Simulation summary

At the PBEsol level, the copper silver indium sulfide CuAgIn$_2$S$_4$ [I$\bar{4}$, No. 82] (remark: doubtful: the result may have an error that comes from the set-up or the analysis) shows an orientation-averaged linear thermal expansion coefficient α$_L$(300 K) of 5.050 ppm/°C.